According to PBEsol, MoTaW2 (space group P4mm) has a lowest optical phonon frequency at Γ (imaginary shown as negative) of 120.7 1/cm, a phonon-induced electrical resistivity parallel to the basal plane at 300 K of 3.982 μΩ·cm, a phonon contribution to the c-axis resistivity at 300 K of 3.925 μΩ·cm, a λ_e-ph of 0.201 and an electron mean free path at 300 K of 23.13 nm.

At the RPBE level, the (0001) surface of alpha-quartz GeO2 (space group P3221) (5.7 Å film) (remark: doubtful: it includes the strain energy of another functional's geometry) shows a specific surface energy of 1.45 J/m^2.

According to r²SCAN, AlGe2LiRh4 (space group R-3m, #166) has a theoretical density of 9.35 g/cm3, an energy of cohesion of 5.07 eV per atom and a density of states at the Fermi level of 0.266 per eV per atom.

According to a learned potential, which relaxed it where DFT didn't, AlAsTe3 (space group P2_1/m, #11) has a MLIP-optimized volume of 30.88 Å3/atom, an energy of formation from structural optimisation using only a machine-learning force field of -0.241 eV per atom and an energy relative to competing phases after MLIP-only relaxation of 50 meV per atom.

According to HSE06, LuNOZn (space group P3m1, #156) has a calculated E_g (direct) of 3.15 eV.

At the r²SCAN, of the electrons alone level, R-Nb2O5 (space group C2/m, #12) shows an index of refraction of 2.171 and a birefringence of 0.079. Experiment gives Nb2O5 (B, C2/c) a refractive index of 2.64 (at 632.8 nm).

At the r²SCAN level, B2MnRh5Sc2 (space group P4/mbm, #127) shows a calculated band gap E_g of 0.00 eV.

According to PBE0@PBE, rock salt OSr (at 3 GPa) has a calculated min. direct gap of 5.801 eV. Experimentally, OSr (NaCl type, Fm-3m) at ambient pressure has a smallest direct gap of 5.79 eV (single crystal, 2 K, direct gap at X point).